## Sc3Ir5Si2 (space group P4/mbm)
r2SCAN results
⟨q_Bader⟩(Sc): 1.69 e
⟨q_Bader⟩(Ir): -1.55 e
⟨q_Bader⟩(Si): 1.35 e

## LiCaPuO5 (space group C2/c)
r2SCAN results
convex hull distance ΔE_hull: 23 meV per atom
atomization energy per atom: 5.29 eV/atom
density: 5.59 g cm⁻³
energy of formation including the spin-orbit interaction: -2.726 eV/atom